First-principles data

## YSiTe3 in P-31m, electrons
HSE06 + SOC results
Seebeck coefficient at 900 K (doping 1e+18 per cm³): -638 μV/K
Seebeck coefficient at 900 K (doping 1e+19 per cm³): -447 μV/K
Seebeck coefficient at 900 K (doping 1e+20 per cm³): -253 μV/K
Seebeck coefficient at 900 K (doping 1e+21 per cm³): -84 μV/K